Calculated properties

1. Ca2 Pd2 Zn1 (#71): PBE total spin moment 0.00 μB per formula unit
2. S4 V1 Zr1 (#10): LDA (remark: another spin order may be lower) total spin moment 0.98 μB per formula unit
3. Co1 Li2 Se2 (#115): PBEsol (remark: not the ground state) total spin moment 2.61 μB per formula unit
4. Al1 Ru3 Sb1 Y1 (#187): AM05 total spin moment 0.00 μB per formula unit
5. F48 Ga1 Pt7 Sc1 Sr7 (#1): r2SCAN total spin moment 0.00 μB per formula unit
6. Lu1 Ni4 O7 Sr1 (#36): r2SCAN (remark: another spin order may be lower) total spin moment 1.00 μB per formula unit
7. Bi1 Mg1 Tl1 (#62): r2SCAN+rVV10 total spin moment 0.00 μB per formula unit
8. potassium ferrate(V) (#42): r2SCAN+U total spin moment 0.00 μB per formula unit
9. Ca2Co3Au (R-3m): HSE06 (remark: another spin order may be lower) total spin moment 4.47 μB per formula unit
10. Fe1 H6 Mn1 Na2 (#164): PBE total spin moment 0.00 μB per formula unit
11. In1 La1 O1 (#129): r2SCAN+rVV10 total spin moment 0.00 μB per formula unit
12. K2Zn3Se4 (P-4m2): r2SCAN+rVV10 total spin moment 0.00 μB per formula unit